HSE predicts that a Cr-on-Si substitution (CrSi) in MgCu2SiS4 (space group Pmn2_1, No. 31) (1 of 4 replaced) (remark: doubtful: it includes the strain energy of another functional's geometry) has a substitution energy of 1.23 eV.